Simulation summary

Task: estimate the PET-OMat-S+D3(BJ) (machine-learned potential) result for Sc2InN3 (Immm, orthorhombic).
Answer: cell volume V (Z = 2) 140.6 Å³

Task: estimate the DFT (r2SCAN) result for InGa3 (Cm, monoclinic).
Answer: cell volume V 172.5 Å³ and number of atoms in the cell 8

Task: estimate the DFT (r2SCAN) result for rock-salt HfC (Fm-3m).
Answer: cell volume V (8 atoms) 99.50 Å³

Q: What does hybrid DFT (HSE06) give for Sr3MoN4 (Pbca, orthorhombic)?
A: The cell volume V is 1178 Å³ and the number of formula units Z is 8.

Task: estimate the DFT (LDA) result for antiperovskite Ti3InC.
Answer: cell volume V (Z = 1) 72.19 Å³ and volume per atom 14.44 Å³

Task: estimate the hybrid DFT (HSE06) result for NaAlSiS4 (I-4, tetragonal).
Answer: cell volume V 333.9 Å³ and number of formula units Z 2

Task: estimate the r2SCAN+rVV10 result for Tl2InGaI4 (P2/m).
Answer: cell volume V 318.4 Å³, number of formula units Z 1 and volume per atom 39.80 Å³

Q: What does DFT (r2SCAN) give for LaSeO3H (P2_1/m, monoclinic)?
A: The cell volume V is 232.2 Å³ and the number of formula units Z is 2.

Q: What does EAM (force field) give for NiCuAl2 (P2/m, monoclinic) (remark: doubtful: it relaxed to a cell whose proportions differ from the given one's by over 8%)?
A: The cell volume V (Z = 1) is 56.67 Å³.

Task: estimate the optPBE-vdW result for Be2Cd2SeTe3 (Fmm2).
Answer: cell volume V 886.6 Å³ and number of formula units Z 4

Q: What does PET-OMat-S (machine-learned potential) give for CaBe2P2 (P-3m1)?
A: The cell volume V (5 atoms) is 80.32 Å³ and the volume per atom is 16.06 Å³.

Task: estimate the DFT (r2SCAN) result for Sc2TiNi2 (P4/mbm, tetragonal).
Answer: cell volume V 166.7 Å³, number of formula units Z 2 and volume per atom 16.67 Å³

Q: What does MACE-MPA-0+D3(BJ) (machine-learned potential) give for MgSnO2 (P4mm, tetragonal)?
A: The cell volume V is 68.53 Å³ and the number of atoms in the cell is 4.

Task: estimate the DFT (r2SCAN) result for Sc4FeAu3 (P4/mmm, tetragonal).
Answer: cell volume V (Z = 1) 149.3 Å³ and volume per atom 18.66 Å³

Task: estimate the r2SCAN+rVV10 result for BaPtH4 (P4/m).
Answer: cell volume V 82.62 Å³, number of formula units Z 1 and volume per atom 13.77 Å³

Task: estimate the DFT (r2SCAN) result for beta-zinc pyrovanadate.
Answer: cell volume V (22 atoms) 266.3 Å³